r²SCAN predicts that Ga₅Ni₂Hf (I4/mmm, tetragonal) has a Drude plasma frequency of 4.55 eV, a Fermi velocity vF (rms) of 6.16 ×10⁵ m/s, a ρ·λ of 15.3 ×10⁻¹⁶ Ω m², a lowest free-carrier plasma energy of 3.50 eV, a maximum plasma frequency of 4.99 eV and a ρλ product along the best axis of 12.9 ×10⁻¹⁶ Ω m².
r²SCAN gives a neutral vacant strontium site (Va_Sr) in CsCl-type strontium sulfide (Sr-rich) an unrelaxed defect formation energy of 6.09 eV and a change in net magnetic moment of 0.0 μ_B.